Simulation summary

1. Ba1 Mg2 Sr3 (space group P4mm): r2SCAN B0 15 GPa
2. Y8SiTe4S3 (space group R-3m): r2SCAN+rVV10 B0 77 GPa
3. Hf3 Li1 Re2 (space group P-3m1): r2SCAN B0 163 GPa
4. Mg2Pd3F15 (space group P-1): r2SCAN B0 40 GPa
5. SrSn2Te3 (space group P-3m1): PBEsol B0 43 GPa
6. Ca1 Sn2 Te3 (space group P-3m1): r2SCAN+rVV10 B0 44 GPa
7. B6 Mg1 O18 Sr6 Zr1 (space group R-3): r2SCAN B0 83 GPa
8. Pd4AuIn (space group C2/m): r2SCAN B0 164 GPa
9. Mg5Pt4Sn (space group P4/mmm): r2SCAN B0 99 GPa
10. Cs3PS3 (space group R3m): PBEsol B0 15 GPa
11. Ba6PtAu2Zn (space group R3): r2SCAN B0 19 GPa
12. La5P4F (space group I4): r2SCAN+rVV10 B0 65 GPa
13. Be2 O5 Te1 (space group C2/c): r2SCAN B0 125 GPa
14. Ca5 In1 Pt2 (space group I4/mcm): r2SCAN B0 42 GPa
15. Ca2 Cu3 Rh1 (space group R-3m): r2SCAN B0 90 GPa
16. Ca1 Cu2 O4 Si1 (space group I-42m): PBEsol+U+D4 (remark: doubtful: it relaxed to a cell whose proportions differ from the given one's by over 8%) B0 110 GPa
17. Hf1 Ni6 Sc5 (space group Immm): r2SCAN B0 122 GPa
18. Al3 Rh2 Ti1 (space group P4/mmm): r2SCAN B0 163 GPa
19. Ca2SCl2 (space group P-3m1): LDA B0 31 GPa
20. Cu3 La2 Si3 (space group Amm2): r2SCAN B0 100 GPa
21. C6 Nb1 Ti5 (space group C2/m): r2SCAN B0 272 GPa
22. Hf2 In1 Te4 (space group P2/m): HSE06 B0 26 GPa
23. Ta3 V2 (space group R-3m): PBEsol B0 201 GPa
24. Ir2 Pt2 Rh4 W1 (space group C2/m): r2SCAN B0 298 GPa